First-principles data

- MgSnS2 (P3m1): DFT-PBEsol (remark: without LO-TO splitting) highest phonon wavenumber at q = 0 (without LO–TO splitting) 327 cm-1
- Al₂GaY (P4/mmm): DFT-HSE06 (remark: without LO-TO splitting) highest phonon wavenumber at q = 0 (without LO–TO splitting) 293 cm-1
- pyrite-type SiN₂, +1.5% [110] uniaxial strain: r²SCAN+D3(BJ) (remark: without LO-TO splitting) highest phonon wavenumber at q = 0 (without LO–TO splitting) 1024 cm-1
- Bi₂TeO₆ (Cmce): r²SCANh (remark: without LO-TO splitting) highest phonon wavenumber at q = 0 (without LO–TO splitting) 845 cm-1